Ti5VRh6 (space group Immm) by r²SCAN => bulk elastic modulus 205 GPa
KNaPrNbO5 (space group #129) by r²SCAN (remark: 4f levels left out) => calculated E_gap 3.78 eV
Heusler FeCo2Ga by r²SCAN+rVV10 => average DOS within approximately ±0.4 eV of the Fermi level 0.448 states/eV per atom, spin polarization P close to the Fermi level -18.89 %, maximum local spin moment 2.955 μB
Zn3NF3 (space group #221) by r²SCAN => shear modulus 60.3 GPa, modulus of elasticity in tension 159 GPa, Poisson ratio (ν) 0.32, ρ 5.81 g/cm³, modulus of hydrostatic compression 144 GPa, elastic anisotropy index Aᵁ 0.00
Cc Ga2S3(010) on Fm-3m SnTe(100) by r²SCAN+rVV10 => work of separation 0.23 J/m^2, shortest nearest-neighbor distance across the interface 2.60 Å, potential step due to the interface dipole 1.31 eV
SrCaGaGe (space group #38) by r²SCAN => C44 26.8 GPa, C55 32.6 GPa, C66 43.1 GPa
Nd3RuO7 (space group #38), (110) surface, top layer half a plane of O, then O and O by r²SCAN => mean surface excess energy per unit area 1.13 J/m^2, energy of occupied surface states above the valence band maximum 0.76 eV, unoccupied surface-state depth (E_c − E_ss) 0.11 eV, mean tensile surface stress averaged over in-plane directions 0.8 N/m
O3-NaCrO2 (space group #166), 600 K by r²SCAN+U => phononic part of the thermal conductivity for heat flow along the crystallographic a axis 14 W/(m K), lattice thermal conductivity along [010] 14 W/(m K), κ_L,c 5.0 W/(m K)
AgIn(SO4)2 (space group #12), conduction electrons by r²SCAN + SOC => largest ratio of power factor to scattering time at room temperature 2.9 ×10¹⁰ W/(m K² s), largest ratio of power factor to scattering time at 600 K 8.1 ×10¹⁰ W/(m K² s), largest ratio of power factor to scattering time at 900 K 14 ×10¹⁰ W/(m K² s)
La4PdO7 (space group #12), p-type transport by HSE06 + SOC => largest ratio of power factor to scattering time at room temperature 14 ×10¹⁰ W/(m K² s), largest ratio of power factor to scattering time at 600 K 19 ×10¹⁰ W/(m K² s), largest ratio of power factor to scattering time at 900 K 22 ×10¹⁰ W/(m K² s)
Sc2Ni2Ge (space group #15) by r²SCAN => bare Drude plasma energy 2.76 eV, lowest unscreened intraband plasma energy over electric-field directions 2.30 eV, lowest bulk plasmon energy 14.93 eV, −Re(ε)/Im(ε) at a wavelength of 633 nm 0.06, solar absorptance α_s (opaque) 43 %, VLT (10 nm film) 28 %
In8As7P (space group F-43m) by r²SCAN+rVV10 => mean on-site force constant Φ_ii of In 132 N/m, mean on-site force constant Φ_ii of As 154 N/m, mean on-site force constant Φ_ii of P 151 N/m
C8H7NO4 (space group #14) by r²SCAN+rVV10 => electric field gradient V_zz at N -2.56 ×10²¹ V/m², η_Q(N) 0.01, N NQCC (absolute value) 1.26 MHz, highest pure quadrupole resonance frequency of nitrogen 0.953 MHz
Ho2CrO6 (space group #15) by r²SCAN => nearest-neighbour bond length d(Cr–O) 1.62 Å, nearest-neighbour bond length d(Ho–O) 2.22 Å
MgZn6Ga2 (space group #71) by vdW-DF-C09 => average DOS within approximately ±0.4 eV of the Fermi level 0.327 states/eV per atom
Fe2MoO5 (space group #11) by r²SCAN+U => bulk elastic modulus 94 GPa
AgCdScCl6 (space group #163) by r²SCAN+rVV10 => average QTAIM charge of Ag 0.68 e, average QTAIM charge of Cd 1.23 e, average QTAIM charge of Sc 2.02 e, average QTAIM charge of Cl -0.65 e
ScRuNiSi2 (space group #119), (100) surface, 7.7 Å thick film by GGA-PBEsol => average DOS within approximately ±0.2 eV of the Fermi level 0.586 states/eV per atom
SrLa2Ir9 (space group #166) by r²SCAN => absorption cross section per particle volume (C_abs/V) for a small sphere immersed in water, 400 to 700 nm 11 μm²/μm³, absorption cross section per particle volume (C_abs/V) for a small sphere immersed in water, 700 to 1350 nm 3.5 μm²/μm³
CaPt3O6 (space group #65), conduction electrons by r²SCAN + SOC (remark: The undoped crystal's own electrons and holes change the coefficient by 10 μV/K or more up to 10¹⁹ per cm³ at 300 K, up to 10²⁰ at 600 K and up to 10²¹ at 900 K, and the second set's often at heavier doping and lower temperature too. Those values, of which some even have their sign reversed, hang on the gap, and on giving electrons and holes the same relaxation time. r2SCAN usually makes a gap too narrow. HSE06 gives these bands a gap of 1.02 eV) => Seebeck coefficient S at room temperature and doping concentration 1e+18 cm⁻³ 160 μV/K, Seebeck coefficient S at room temperature and doping concentration 1e+19 cm⁻³ -370 μV/K, Seebeck coefficient S at room temperature and doping concentration 1e+20 cm⁻³ -230 μV/K, Seebeck coefficient S at room temperature and doping concentration 1e+21 cm⁻³ -79 μV/K
BeCdZnSe3 (space group #44), [010] axis strained uniaxially by -1.2% by HSE06 => mean atomic volume 22.6 Å^3/atom
Fr2NbOF5 (space group I4mm) by PET-MAD-S 1.6 (machine-learned potential) => elastic constant C44 1.78 GPa, ν_VRH 0.336, aggregate compressional wave velocity V_P 1.767 km/s, speed of sound (shear waves, polycrystal) 0.878 km/s, Debye characteristic temperature from elastic data 101.8 K
Cs10MoAs14O3SI2 (space group #1), (1-10) surface by r²SCAN+rVV10 => specific surface energy 0.19 J/m^2
Pt2GaSi (space group #11) by r²SCAN => shear modulus 66.4 GPa, modulus of elasticity in tension 176 GPa, Poisson ratio (ν) 0.33, ρ 13.1 g/cm³, modulus of hydrostatic compression 167 GPa, elastic anisotropy index Aᵁ 1.2
Zr2Co2In (space group #127) by r²SCAN => formation energy from the elements -0.35 eV atom⁻¹
monolayer GeSe on Pt(111) by r²SCAN+rVV10 (remark: the sheet didn't stay whole) => energy per unit area to separate the interface into unrelaxed slabs 2.49 J/m^2, work function Φ of the contact 5.85 eV, vacuum level change (sheet-covered minus bare surface) -1.26 eV
Li7TaO6 (space group R3) by r²SCAN => strongest infrared line wavenumber 536 cm⁻¹, band strength A of the most intense IR absorption 1784 km/mol, total infrared intensity 9417 km/mol, wavenumber of the highest-lying longitudinal polar phonon 797 cm⁻¹
2H-WSe2 (space group P63/mmc), Al on W's site by HSE06 (remark: further charges may be stable) => zero-phonon line energy E_ZPL for capture of an electron by the defect with charge 0 0.96 eV, E_rel (e⁻ capture at q = 0) 0.06 eV, luminescence peak if a centre of charge 0 captures an electron radiatively 0.89 eV, emission FWHM at room temperature for electron capture in charge state 0 0.13 eV
In3AsS3 (space group #160), (01-11) surface by r²SCAN+rVV10 => specific surface energy 0.38 J/m^2
Ca2Mg3Pd4 (space group #64) by r²SCAN => formation energy from the elements -0.62 eV atom⁻¹
TiRhAu2 (space group #129) by r²SCAN => bulk resistivity times mean free path along the axis where the product is largest 14.4 ×10⁻¹⁶ Ω m²
NiRh2Te4 (space group #12) by r²SCAN => bulk elastic modulus 77 GPa